First-principles data

r2SCAN-L predicts that Ta4Rh3Au5 (Cm) has a volume of the conventional unit cell of 401.6 Å³, a number of atoms in the cell of 24 and a volume per atom of 16.73 Å³. r2SCAN predicts that Sr3Cr2O8 (C2) has a volume of the conventional unit cell (26 atoms) of 359.7 Å³ and a volume per atom of 13.83 Å³. r2SCAN+rVV10 gives Mo5GeB2 (I4/mcm) a volume of the conventional unit cell (32 atoms) of 408.6 Å³. r2SCAN+U gives ZnMnO2 (R-3m) a volume of the conventional unit cell (hexagonal axes, Z = 3) of 124.1 Å³. r2SCAN predicts that Ni11Fe4S16 (I-42m) has a volume of the conventional unit cell of 1070 Å³ and a number of atoms in the cell of 62. PBEsol gives TmFe2Si2 (I4/mmm) a volume of the conventional unit cell of 143.6 Å³ and a number of atoms in the cell of 10. r2SCAN+D4 gives Ag8GeS6 (Pna2_1) a volume of the conventional unit cell (Z = 4) of 1182 Å³ and a volume per atom of 19.70 Å³. PBEsol+D3 gives CaAg5 (F-43m) a volume of the conventional unit cell (Z = 4) of 452.2 Å³ and a volume per atom of 18.84 Å³. MACE-MPA-0 (machine-learned potential) gives RhCuAl2 (P2/m) a volume of the conventional unit cell of 55.22 Å³ and a number of atoms in the cell of 4. HSE06 gives CaZnOS (P6_3mc) a volume of the conventional unit cell (Z = 2) of 139.8 Å³. LDA gives Ag4Rh2HgSi (R3m) a volume of the conventional unit cell (hexagonal axes) of 367.4 Å³ and a number of formula units Z of 3. vdW-DF2 predicts that HfAu3 (Pmmn) has a volume of the conventional unit cell (8 atoms) of 162.6 Å³. r2SCAN+SOC gives Ba2SrMgS4 (P2/m) a volume of the conventional unit cell of 221.3 Å³ and a number of formula units Z of 1. PBEsol gives C15 LaCo2 (Fd-3m) a volume of the conventional unit cell (Z = 8) of 363.5 Å³. r2SCAN predicts that CuGe2O5 (Pnnm) has a volume of the conventional unit cell (32 atoms) of 389.4 Å³. AM05 gives BaCuAs (P-6m2) a volume of the conventional unit cell of 72.81 Å³ and a number of formula units Z of 1. HISS gives ReSTe (F-43m) a volume of the conventional unit cell of 1011 Å³ and a number of atoms in the cell of 48. r2SCAN gives CuGaCr4Se8 (F-43m) a volume of the conventional unit cell (56 atoms) of 1156 Å³ and a volume per atom of 20.64 Å³. SevenNet-l3i5 (machine-learned potential) gives PbTiO2S (Pmm2) a volume of the conventional unit cell of 83.67 Å³, a number of formula units Z of 1 and a volume per atom of 16.73 Å³. PET-MAD-S 1.6 (machine-learned potential) gives Zn3SeTe2 (P3m1) a volume of the conventional unit cell (6 atoms) of 159.4 Å³. r2SCAN gives antifluorite Be2C a volume of the conventional unit cell (12 atoms) of 80.64 Å³. r2SCAN+rVV10 gives Rb3VSe4 (I-43m) a volume of the conventional unit cell of 541.8 Å³, a number of formula units Z of 2 and a volume per atom of 33.86 Å³. PBE gives Ge3Si3N8 (R3) a volume of the conventional unit cell (hexagonal axes) of 448.0 Å³ and a number of formula units Z of 3. PBE gives NaPt2Zn3 (P6/mmm) a volume of the conventional unit cell (Z = 1) of 106.8 Å³.